When tetragonal CuPb2O2F2 (I4/mmm) is calculated with PBEsol, the conventional cell volume is 201.3 Å³ and the number of atoms in the cell is 14.

We ran r2SCAN+rVV10 on cubic Bi3Lu4 (I-43d) and found that its conventional cell volume is 770.0 Å³ and its number of formula units Z is 4.

We ran r2SCAN on RbKGa3 (I4/mmm) and found that its conventional cell volume is 569.4 Å³, its number of formula units Z is 4 and its volume per atom is 28.47 Å³.

When monoclinic Zn2HgCdSe2S2 (Pm) is calculated with PBEsol, the conventional cell volume (8 atoms) is 188.7 Å³.

When B2 GaCo (Pm-3m) is calculated with WC, the conventional cell volume is 23.36 Å³ and the number of atoms in the cell is 2.

We ran r2SCAN on hexagonal GaMgGd (P-62m) and found that its conventional cell volume is 206.7 Å³ and its number of formula units Z is 3.

When MgYInSiO6 (R3) is calculated with LDA, the conventional cell volume (hexagonal axes, 30 atoms) is 297.4 Å³ and the volume per atom is 9.914 Å³.

When orthorhombic AsP (Cmc2_1) is calculated with r2SCAN+rVV10, the conventional cell volume (8 atoms) is 172.9 Å³ and the volume per atom is 21.61 Å³.

When tetragonal scheelite VBiO4 (I4_1/a) is calculated with r2SCAN, the conventional cell volume (Z = 4) is 304.8 Å³.

When trigonal MgBaO2 (P3_121) is calculated with HSE06, the conventional cell volume is 202.8 Å³ and the number of atoms in the cell is 12.

When cubic LaBaLiTeO6 (F-43m) is calculated with r2SCAN, the conventional cell volume is 512.0 Å³ and the number of atoms in the cell is 40.

We ran SevenNet-l3i5 (machine-learned potential) on fluorite-type DyH2 and found that its conventional cell volume is 140.5 Å³, its number of atoms in the cell is 12 and its volume per atom is 11.71 Å³.

We ran HSE06 on tetragonal Cu3Ag5 (I4mm) and found that its conventional cell volume (Z = 2) is 250.0 Å³.

When monoclinic BiHgZn2I3 (Pm) is calculated with HSE06, the conventional cell volume is 284.2 Å³ and the number of atoms in the cell is 7.

We ran PBEsol on tetragonal VHfNa2O4 (P4/mmm) and found that its conventional cell volume (8 atoms) is 81.96 Å³.

When CrPd2Ag6 (C2/m) is calculated with MACE-MPA-0 (machine-learned potential), the conventional cell volume is 307.4 Å³, the number of formula units Z is 2 and the volume per atom is 17.08 Å³.

We ran PBE on rhombohedral Ge5S2Se3 (R-3m) and found that its conventional cell volume (hexagonal axes) is 648.6 Å³ and its number of formula units Z is 3.

When SnCdSe2 (P-4m2) is calculated with PBEsol, the conventional cell volume (8 atoms) is 254.8 Å³.

We ran PBEsol on trigonal Zn4Hg3CdSe8 (P3m1) and found that its conventional cell volume (16 atoms) is 406.4 Å³ and its volume per atom is 25.40 Å³.

We ran r2SCAN on trigonal Au2Ta2C (P-3m1) and found that its conventional cell volume (5 atoms) is 77.30 Å³.

We ran r2SCAN on trigonal InAu2Na2 (P-3m1) and found that its conventional cell volume (5 atoms) is 117.0 Å³ and its volume per atom is 23.40 Å³.

When tetragonal SnZn2SiAs4 (I-42m) is calculated with HSE06+D3, the conventional cell volume is 359.2 Å³ and the number of formula units Z is 2.

We ran r2SCAN on trigonal Cu2MgP2 (P-3m1) and found that its conventional cell volume (5 atoms) is 78.15 Å³.

When orthorhombic Sc3AsSeS (Imm2) is calculated with PET-OMAD-S (machine-learned potential), the conventional cell volume (12 atoms) is 226.1 Å³ and the volume per atom is 18.84 Å³.